Sc4NiGa12 [Im-3m] was studied in DFT (r2SCAN), where its electrons per atom (filled shells, Sc 3d) equals 2.0, its band centre from the Fermi level (filled shells, Sc 3d) equals -2.38 eV, its electrons per atom (filled shells, Ni 3d) equals 8.9, its band centre from the Fermi level (filled shells, Ni 3d) equals -2.70 eV, its electrons per atom (filled shells, Ga 4s) equals 1.1 and its band centre from the Fermi level (filled shells, Ga 4s) equals -6.73 eV.
Within DFT (r2SCAN), TlFeC₃O₄N [P2₁3] is found to have an electrons per atom (filled shells, C 2p) of 2.2, a band centre from the valence band top (filled shells, C 2p) of -5.84 eV, an electrons per atom (filled shells, O 2p) of 4.3, a band centre from the valence band top (filled shells, O 2p) of -6.24 eV, an electrons per atom (filled shells, N 2p) of 3.0 and a band centre from the valence band top (filled shells, N 2p) of -6.21 eV.